DFT results

- BaPdAuSn2 (space group P4/nmm): r2SCAN meta-GGA electric field gradient (EFG) Vzz at barium nuclei 1.74 ×10²¹ V/m², η of the EFG at Ba 0.00, abs(CQ) for Ba 9.92 MHz, position of the highest-frequency peak in the barium NQR spectrum 4.96 MHz, electric field gradient (EFG) Vzz at palladium nuclei -0.66 ×10²¹ V/m², η of the EFG at Pd 0.00
- VSeI (space group I-4m2): r2SCAN+rVV10 electric field gradient (EFG) Vzz at vanadium nuclei 3.46 ×10²¹ V/m², η of the EFG at V 0.92, abs(CQ) for V 4.35 MHz, position of the highest-frequency peak in the vanadium NQR spectrum 0.848 MHz, electric field gradient (EFG) Vzz at selenium nuclei -6.75 ×10²¹ V/m², η of the EFG at Se 0.40
- Ti3VO8 (space group C222): r2SCAN+U electric field gradient (EFG) Vzz at vanadium nuclei 6.48 ×10²¹ V/m², η of the EFG at V 0.08, abs(CQ) for V 8.14 MHz, position of the highest-frequency peak in the vanadium NQR spectrum 1.74 MHz
- NaSm(SeO3)(SeO4) (space group P2_1/c): r2SCAN meta-GGA electric field gradient (EFG) Vzz at sodium nuclei 1.07 ×10²¹ V/m², η of the EFG at Na 0.86, abs(CQ) for Na 2.69 MHz, position of the highest-frequency peak in the sodium NQR spectrum 1.50 MHz
- C10H20Cl3NbO2 (space group P-1): r2SCAN+rVV10 electric field gradient (EFG) Vzz at niobium nuclei 14.3 ×10²¹ V/m², η of the EFG at Nb 0.81, abs(CQ) for Nb 111 MHz, position of the highest-frequency peak in the niobium NQR spectrum 17.4 MHz
- NiSnF6·6H2O (space group R-3): r2SCAN+U+rVV10 electric field gradient (EFG) Vzz at oxygen nuclei -14.5 ×10²¹ V/m², η of the EFG at O 0.67, abs(CQ) for O 8.96 MHz, position of the highest-frequency peak in the oxygen NQR spectrum 2.50 MHz, electric field gradient (EFG) Vzz at fluorine nuclei 10.6 ×10²¹ V/m², η of the EFG at F 0.29
- LaFe4Ge6 (space group I-42m): r2SCAN meta-GGA electric field gradient (EFG) Vzz at lanthanum nuclei 11.7 ×10²¹ V/m², η of the EFG at La 0.16, abs(CQ) for La 58.2 MHz, position of the highest-frequency peak in the lanthanum NQR spectrum 12.4 MHz, electric field gradient (EFG) Vzz at iron nuclei -4.54 ×10²¹ V/m², η of the EFG at Fe 0.57
- Ag2SiTe3 (space group Cmc2_1): r2SCAN+rVV10 electric field gradient (EFG) Vzz at silver nuclei 3.28 ×10²¹ V/m², η of the EFG at Ag 0.66, electric field gradient (EFG) Vzz at silicon nuclei -2.62 ×10²¹ V/m², η of the EFG at Si 0.90
- Ag4AuSn (space group Amm2): r2SCAN meta-GGA electric field gradient (EFG) Vzz at tin nuclei 5.68 ×10²¹ V/m², η of the EFG at Sn 0.42
- SrPt5Ge2 (space group Immm): r2SCAN meta-GGA electric field gradient (EFG) Vzz at strontium nuclei 3.90 ×10²¹ V/m², η of the EFG at Sr 0.14, abs(CQ) for Sr 28.8 MHz, position of the highest-frequency peak in the strontium NQR spectrum 4.79 MHz, electric field gradient (EFG) Vzz at germanium nuclei 9.79 ×10²¹ V/m²
- ErNiB4 (space group I4/mmm): r2SCAN meta-GGA electric field gradient (EFG) Vzz at nickel nuclei -3.44 ×10²¹ V/m², η of the EFG at Ni 0.74, abs(CQ) for Ni 13.5 MHz, position of the highest-frequency peak in the nickel NQR spectrum 7.34 MHz
- Ag2Cd3Cl8 (space group C2/m): r2SCAN+rVV10 electric field gradient (EFG) Vzz at silver nuclei 10.3 ×10²¹ V/m², η of the EFG at Ag 0.07
- Ca2YNi4Ga2 (space group C2/m): r2SCAN meta-GGA electric field gradient (EFG) Vzz at calcium nuclei -2.27 ×10²¹ V/m², η of the EFG at Ca 0.71, abs(CQ) for Ca 2.24 MHz, position of the highest-frequency peak in the calcium NQR spectrum 0.455 MHz, electric field gradient (EFG) Vzz at yttrium nuclei -9.66 ×10²¹ V/m², η of the EFG at Y 0.38
- Y2Ni2Pt5Al (space group P4/mbm): r2SCAN meta-GGA electric field gradient (EFG) Vzz at aluminum nuclei -0.82 ×10²¹ V/m², η of the EFG at Al 0.00, abs(CQ) for Al 2.92 MHz, position of the highest-frequency peak in the aluminum NQR spectrum 0.875 MHz
- CaP6N12H4 (space group Cmce): r2SCAN meta-GGA electric field gradient (EFG) Vzz at calcium nuclei -2.23 ×10²¹ V/m², η of the EFG at Ca 0.07, abs(CQ) for Ca 2.20 MHz, position of the highest-frequency peak in the calcium NQR spectrum 0.472 MHz, electric field gradient (EFG) Vzz at hydrogen nuclei 3.36 ×10²¹ V/m², η of the EFG at H 0.18
- Ba2CaAg2CuF14 (space group C2/c): r2SCAN+U electric field gradient (EFG) Vzz at silver nuclei -3.57 ×10²¹ V/m², η of the EFG at Ag 0.53, electric field gradient (EFG) Vzz at barium nuclei 4.44 ×10²¹ V/m², η of the EFG at Ba 0.80, abs(CQ) for Ba 25.3 MHz, position of the highest-frequency peak in the barium NQR spectrum 14.0 MHz
- CaHfPt2 (space group P4/mmm): r2SCAN meta-GGA electric field gradient (EFG) Vzz at calcium nuclei -2.44 ×10²¹ V/m², η of the EFG at Ca 0.00, abs(CQ) for Ca 2.41 MHz, position of the highest-frequency peak in the calcium NQR spectrum 0.516 MHz, η of the EFG at Hf 0.00
- LaZr4N6 (space group Cmcm): r2SCAN meta-GGA electric field gradient (EFG) Vzz at lanthanum nuclei 9.22 ×10²¹ V/m², η of the EFG at La 0.40, abs(CQ) for La 45.9 MHz, position of the highest-frequency peak in the lanthanum NQR spectrum 9.68 MHz
- Ca2AsI (space group R-3m): r2SCAN+rVV10 electric field gradient (EFG) Vzz at calcium nuclei 1.66 ×10²¹ V/m², η of the EFG at Ca 0.00, abs(CQ) for Ca 1.63 MHz, position of the highest-frequency peak in the calcium NQR spectrum 0.350 MHz, electric field gradient (EFG) Vzz at arsenic nuclei 3.15 ×10²¹ V/m², η of the EFG at As 0.00
- Cs2(SH)Cl (space group P4/nmm): r2SCAN+rVV10 electric field gradient (EFG) Vzz at hydrogen nuclei 2.14 ×10²¹ V/m², η of the EFG at H 0.00, abs(CQ) for H 0.148 MHz, position of the highest-frequency peak in the hydrogen NQR spectrum 0.111 MHz, electric field gradient (EFG) Vzz at sulfur nuclei 18.9 ×10²¹ V/m², η of the EFG at S 0.00
- K2Se2S (space group Cmc2_1): r2SCAN+rVV10 electric field gradient (EFG) Vzz at selenium nuclei 62.7 ×10²¹ V/m², η of the EFG at Se 0.03, electric field gradient (EFG) Vzz at sulfur nuclei -27.5 ×10²¹ V/m², η of the EFG at S 0.44, abs(CQ) for S 46.1 MHz, position of the highest-frequency peak in the sulfur NQR spectrum 23.8 MHz
- La2Pd8Sb (space group Amm2): r2SCAN meta-GGA electric field gradient (EFG) Vzz at lanthanum nuclei -4.11 ×10²¹ V/m², η of the EFG at La 0.99, abs(CQ) for La 20.5 MHz, position of the highest-frequency peak in the lanthanum NQR spectrum 3.93 MHz, electric field gradient (EFG) Vzz at antimony nuclei 5.65 ×10²¹ V/m², η of the EFG at Sb 0.72
- Y2Au4Ga5 (space group Fmmm): r2SCAN meta-GGA electric field gradient (EFG) Vzz at yttrium nuclei 6.44 ×10²¹ V/m², η of the EFG at Y 0.17
- CsTl2MgF5 (space group Immm): r2SCAN meta-GGA electric field gradient (EFG) Vzz at cesium nuclei 9.41 ×10²¹ V/m², η of the EFG at Cs 0.67, abs(CQ) for Cs 0.780 MHz, position of the highest-frequency peak in the cesium NQR spectrum 0.159 MHz, electric field gradient (EFG) Vzz at thallium nuclei 5.94 ×10²¹ V/m², η of the EFG at Tl 0.55